compound  space group  theory  remark  result
barium magnesium oxide Ba$_3$MgO  Pm$\bar{3}$m  AM05  -  cell volume V (5 atoms) 167.4 Å³
ZnAl2O4 spinel  Fd-3m  GGA-PBEsol  -  unit cell volume 533.9 Å³; number of atoms in the cell 56
mercury phosphide HgP$_2$  R3m  rev-vdW-DF2  -  unit cell volume (hexagonal axes, Z = 3) 206.5 Å³
intermetallic Pt$_3$In$_3$Sn$_4$  Im$\bar{3}$m  r²SCAN  -  cell volume V 873.2 Å³; number of atoms in the cell 40
HfNi4Zn  F-43m  PET-OMat-S (machine-learned potential)  -  volume of the unit cell 305.9 Å³; number of atoms in the cell 24
Pt$_3$Pd$_6$AsTe$_{17}$  P3m1  r²SCAN  -  volume of the unit cell (Z = 1) 669.9 Å³
intermetallic ZrCd$_2$  I4/mmm  r²SCAN  -  unit cell volume (Z = 2) 126.9 Å³
Ti$_3$ZrN$_4$O$_2$  Cm  r²SCAN  -  unit cell volume (20 atoms) 231.5 Å³
vanadium osmium silicide V$_3$Os$_4$Si  Im$\bar{3}$m  r²SCAN  -  cell volume V 213.8 Å³; number of atoms in the cell 16
TaPF  P3m1  PBE+D3(BJ)  -  volume of the conventional unit cell 49.46 Å³; number of formula units Z 1
Zr3AuZn2  P4/mmm  r²SCAN  -  cell volume 113.2 Å³; number of atoms in the cell 6; volume per atom 18.86 Å³
intermetallic MnFeCoSn  Pmmm  HSE  doubtful: it relaxed to a cell whose proportions differ from the given one's by over 8%  cell volume (Z = 1) 61.99 Å³; volume per atom 15.50 Å³